Q: What does DFT (r2SCAN) give for Ca2Ir2Sn (Immm)?
A: The volume of the unit cell (10 atoms) is 221.7 Å³ and the volume per atom is 22.17 Å³.

Q: What does Stillinger-Weber (force field) give for Cd7HgSe7Te (P3m1, #156)?
A: The unit cell volume (16 atoms) is 455.5 Å³.

Task: estimate the r²SCAN+rVV10 result for Rb2LiAlAs2 (Ibam).
Answer: volume of the conventional unit cell (24 atoms) 631.4 Å³

Q: What does DFT (r2SCAN) give for TaAsS (Immm, #71)?
A: The unit cell volume (Z = 4) is 210.9 Å³.

Q: What does r²SCAN+rVV10 give for ZnMn3Te4 (I-42m, #121)?
A: The cell volume V is 483.0 Å³ and the number of formula units Z is 2.

Task: estimate the DFT-PBE result for CaLa4ZnSe8 (I-4, #82).
Answer: unit cell volume 740.2 Å³ and number of formula units Z 2

Task: estimate the DFT (r2SCAN) result for Fe5Rh7 (P4/mmm, #123).
Answer: volume of the conventional unit cell (12 atoms) 163.2 Å³ and volume per atom 13.60 Å³

Q: What does r²SCAN+SOC give for TiAgSn (P6_3/mmc, #194)?
A: The unit cell volume is 112.9 Å³, the number of formula units Z is 2 and the volume per atom is 18.82 Å³.

Q: What does r²SCAN+SOC give for Be2Zn3CdSe2S2Te2 (P1, #1)?
A: The unit cell volume is 268.0 Å³ and the number of formula units Z is 1.

Task: estimate the TM result for InAlPAs (Cc, #9).
Answer: cell volume V 380.8 Å³ and number of atoms in the cell 16

Q: What does BEEF-vdW give for YNi2P2 (Fddd, #70)?
A: The conventional cell volume (Z = 8) is 607.2 Å³.

Q: What does PBE+D3(BJ) give for CdZnSSe (P3m1)?
A: The cell volume is 95.09 Å³, the number of formula units Z is 1 and the volume per atom is 23.77 Å³.

Q: What does hybrid DFT (HSE06) give for Ca2VO3 (Immm, #71)?
A: The conventional cell volume is 147.9 Å³ and the number of atoms in the cell is 12.

Q: What does PBE+D3(BJ) give for InGa3Se4 (P3m1)?
A: The unit cell volume is 206.0 Å³ and the number of formula units Z is 1.

Q: What does DFT (r2SCAN) give for Sc4Li3AgSe8 (I-4, #82)?
A: The unit cell volume (32 atoms) is 681.8 Å³.

Task: estimate the hybrid DFT (HSE06) result for TiZn2Sb (P4/mmm, #123).
Answer: volume of the unit cell (4 atoms) 68.87 Å³

Q: What does DFT-PBE give for CrSe (P63mc)?
A: The unit-cell volume (4 atoms) is 97.93 Å³.

Task: estimate the optB88-vdW result for Fe3Al (Fm-3m).
Answer: unit cell volume (Z = 4) 187.4 Å³ and volume per atom 11.71 Å³

Q: What does DFT (r2SCAN) give for 6H-ZnS (P63mc)?
A: The unit cell volume is 234.6 Å³ and the number of atoms in the cell is 12.

Task: estimate the HISS result for CsYSTe (R3m, #160).
Answer: unit cell volume (hexagonal axes) 404.1 Å³ and number of formula units Z 3

Q: What does DFT (r2SCAN) give for GdPdAl (Pnma, #62)?
A: The unit-cell volume is 241.5 Å³ and the number of atoms in the cell is 12.

Task: estimate the SevenNet-l3i5 (machine-learned potential) result for MgB2O4 (Cccm, #66).
Answer: unit cell volume 236.0 Å³ and number of formula units Z 4

Q: What does rVV10 give for TlGaO2Cl2 (C2/c, #15)?
A: The volume of the unit cell (Z = 4) is 460.4 Å³.

Q: What does HSE06+D3 give for CdI2-type GeI2 (P-3m1)?
A: The cell volume V is 101.4 Å³ and the number of atoms in the cell is 3.